{"compound": "K2PmSmTe4", "space_group": "P2/m, no. 10", "method": "hybrid DFT (HSE06)", "remark": "4f levels left out", "calculated minimum direct band gap [eV]": 1.86, "calculated fundamental gap including spin–orbit effects [eV]": 1.57, "calculated SOC-corrected minimum direct gap [eV]": 1.57}
{"compound": "Ca3TeO6", "space_group": "P21/c", "method": "G0W0 with the Bethe-Salpeter equation (from r2SCAN)", "energy of the lowest-lying direct excitonic state at the G₀W₀+BSE level [eV]": 5.39, "calculated binding energy of the exciton associated with the optical gap [eV]": 1.34}